the Cr2AlC (0001) (P6_3/mmc)/Nd2O2S (0001) (P-3m1) interface was studied in r2SCAN+rVV10 with HSE06 band edges (remark: this method failed a lab check: a barrier's change between two metals on one substrate; 4f levels left out), where its electron barrier equals 0.979 eV and its hole barrier equals 2.91 eV.
the Ni2B (101) (I4/mcm)/BiScO3 (010) (Cc) interface was studied in r2SCAN+rVV10 with HSE06 band edges (remark: this method failed a lab check: a barrier's change between two metals on one substrate), where its electron barrier equals 1.09 eV and its hole barrier equals 2.50 eV.
the Al (111) (Fm-3m)/Li2CN2 (101) (I4/mmm) interface, fit 2 was studied in r2SCAN+rVV10 with HSE06 band edges (remark: this method failed a lab check: a barrier's change between two metals on one substrate), where its electron barrier equals 2.01 eV and its hole barrier equals 2.91 eV.
the YB6 (110) (Pm-3m)/Ga2O3 (100) (C2/m) interface was studied in r2SCAN+rVV10 with HSE06 band edges (remark: this method failed a lab check: a barrier's change between two metals on one substrate), where its electron barrier equals -0.31 eV and its hole barrier equals 4.48 eV.